Calculated properties

| compound | space group | experimental value | theory | result |
|---|---|---|---|---|
| MnAl2 | Pnma | - | r2SCAN meta-GGA | highest spin moment in any atom-centred sphere 2.98 μB; energy by which the best altermagnetic configuration is favored over the best non-altermagnetic one -98 meV per magnetic atom |
| MgV2Ir3 | P4/mmm | - | r2SCAN meta-GGA | highest spin moment in any atom-centred sphere 0.81 μB |
| ordered Cs0.5Li0.5GdO2 | Cmcm | - | r2SCAN meta-GGA | highest spin moment in any atom-centred sphere 6.85 μB; energy by which the best altermagnetic configuration is favored over the best non-altermagnetic one -3.3 meV per magnetic atom |
| iron orthosilicate | Pnma | ordered moment = 3.9 μB (olivine, for Fe, Fe II site, neutron diffraction) | r2SCAN+U | highest spin moment in any atom-centred sphere 3.49 μB; mean spin splitting ⟨ΔEs⟩ of the filled bands (topmost 1 eV) 0.004 eV; average spin splitting in the lowest 1 eV of unoccupied states 0.008 eV; energy by which the best altermagnetic configuration is favored over the best non-altermagnetic one 1.4 meV per magnetic atom |
| Gd2Mg3Ni2 | Cmmm | - | r2SCAN meta-GGA | highest spin moment in any atom-centred sphere 7.09 μB |
| Gd2ZnO4 | C2/m | - | r2SCAN meta-GGA | highest spin moment in any atom-centred sphere 6.85 μB |
| SrCoF4 | Ama2 | - | r2SCAN+U | highest spin moment in any atom-centred sphere 2.60 μB; energy by which the best altermagnetic configuration is favored over the best non-altermagnetic one -14 meV per magnetic atom |
| CsPbMgCl6 | P312 | - | r2SCAN+rVV10 | highest spin moment in any atom-centred sphere 0.19 μB |